Calculated properties

Crystal & Space group & System & Functional & E_vac − E_VBM [eV] \\
\hline
Sr6CoAl2Ta3O18 & Immm & (011) surface, no spin & r2SCAN+rVV10 & 5.14 \\